When Cu3TaTe4 (P-43m) (temperature: 300, bands: hse06, carriers: electrons, doping: 19) is calculated with perturbation theory (r2SCAN), the high-frequency dielectric constant used as input to AMSET is 8.9.
We ran perturbation theory (r2SCAN) on ZrGe2O6 (P-31m) and found that its high-frequency dielectric constant used as input to AMSET is 4.3.
When Ru2InGa4Al (Pnnm) (temperature: 600, bands: hse06, carriers: holes, doping: 19) is calculated with perturbation theory (r2SCAN), the high-frequency dielectric constant used as input to AMSET is 21.2.
When NaCdSb (Pnma) (temperature: 900, bands: hse06, carriers: holes, doping: 19) is calculated with perturbation theory (r2SCAN), the high-frequency dielectric constant used as input to AMSET is 14.0.
When Ga4SnSb2Te (I-42m) is calculated with perturbation theory (r2SCAN), the high-frequency dielectric constant used as input to AMSET is 16.1.
We ran perturbation theory (r2SCAN) on PtSnSe (P213) and found that its high-frequency dielectric constant used as input to AMSET is 21.7.
When Ag3AuSb4Te4 (Pc) (temperature: 600, bands: hse06, carriers: holes, doping: 19) is calculated with perturbation theory (r2SCAN), the high-frequency dielectric constant used as input to AMSET is 29.5.
When Cd2Si2SbAs3 (C2) is calculated with perturbation theory (r2SCAN), the high-frequency dielectric constant used as input to AMSET is 12.5.